Simulation summary

Task: estimate the r²SCAN+rVV10 result for HfCuBi intermetallic (No. 139).
Answer: volume-normalized absorption cross section of a small nanosphere in water (400–700 nm) 12 μm²/μm³ and volume-normalized absorption cross section of a small nanosphere in water (700–1350 nm) 4.0 μm²/μm³

Task: estimate the HSE06 result for GaSBr (No. 29).
Answer: calculated min. direct gap 3.87 eV, calculated electronic band gap Eg with SOC included 3.75 eV and calculated minimum direct band gap with spin-orbit coupling 3.75 eV

Q: What does r2SCAN give for barium rhodium phosphide (BaRhP) (No. 64)?
A: The bare conduction-electron plasma energy Ep is 2.39 eV, the lowest principal unscreened plasma frequency is 1.61 eV, the lowest volume plasmon energy Ep is 11.58 eV, the −ε1/ε2 at 633 nm is 0.12, the solar absorptance of an opaque sample is 57 % and the T_lum (film thickness 10 nm) is 45 %.

Task: estimate the r²SCAN and r²SCAN+rVV10 result for KNdSiS₄ (No. 4) (remark: signs depend on the cell's orientation).
Answer: 63 component of the linear electro-optic tensor r -0.17 pm/V and 41 component of the linear electro-optic tensor r -0.09 pm/V

Q: What does r2SCAN give for chromium mononitride (No. 59)?
A: The 3d orbital population per Cr atom (occupied states) is 4.5, the centroid of the occupied Cr 3d PDOS (EF = 0) is -3.18 eV, the 2p orbital population per N atom (occupied states) is 4.1 and the centroid of the occupied N 2p PDOS (EF = 0) is -5.38 eV.

Q: What does HSE06 give for Ca substituting for K in CsKIn2Pb2 (P4mm) (1 in 4) (remark: doubtful)?
A: The substitution energy E_sub is -0.34 eV.

Task: estimate the r²SCAN+rVV10 with HSE06 band edges result for cubic Al (110)/trigonal Mg₃Nb₆O₁₁ (101̄0) (remark: this method failed a lab check: a barrier's change between two metals on one substrate).
Answer: φBn 0.439 eV and φBp 0.743 eV

Q: What does r2SCAN give for TiPdCu2 (Pmmn)?
A: The magnitude of e²qQ/h at the Pd site is 155 MHz, the Pd NQR frequency ν_NQR (highest line) is 42.4 MHz, the Vzz at the Cu nucleus is 1.19 ×10²¹ V/m², the asymmetry parameter η of the Cu EFG tensor is 0.14, the magnitude of e²qQ/h at the Cu site is 6.32 MHz and the Cu NQR frequency ν_NQR (highest line) is 3.17 MHz.

Task: estimate the r²SCAN + spin-orbit coupling result for electron transport in Te₂O₃F₂ (No. 2).
Answer: maximum PF/τ at room temperature 11 ×10¹⁰ W/(m K² s), maximum PF/τ at 600 K 28 ×10¹⁰ W/(m K² s) and maximum PF/τ at 900 K 37 ×10¹⁰ W/(m K² s)

Q: What does r2SCAN give for Rh₂AgSn intermetallic (No. 225)?
A: The g(EF) is 0.40 per eV per atom.

Q: What does r²SCAN+rVV10 give for C₄H₈GeO₈ (No. 14)?
A: The elastic tensor component C11 is 75.0 GPa, the elastic tensor component C12 is 19.6 GPa, the elastic tensor component C13 is 9.9 GPa, the elastic tensor component C22 is 45.3 GPa, the elastic tensor component C23 is 15.1 GPa and the elastic tensor component C33 is 30.6 GPa.

Task: estimate the r²SCAN + spin-orbit coupling result for electron transport in silver tantalate (No. 167).
Answer: Seebeck coefficient (1e+18 cm⁻³ doping, 600 K) -690 μV/K, Seebeck coefficient (1e+19 cm⁻³ doping, 600 K) -492 μV/K, Seebeck coefficient (1e+20 cm⁻³ doping, 600 K) -297 μV/K and Seebeck coefficient (1e+21 cm⁻³ doping, 600 K) -119 μV/K